Calculated properties

Task: estimate the r2SCAN+U shifted to the HSE06 gap result for Sr2Cr2O7 [C2/m].
Answer: computed optical absorption onset relative to Eg 0.10 eV, absorption threshold for vertical transitions at α = 10 μm⁻¹ 2.39 eV and α at 589 nm (direct transitions only) 0.00 per μm

Q: What does BEEF-vdW give for Heusler Pd2ZrAl [Fm-3m]?
A: The heat of formation is -0.77 eV atom⁻¹.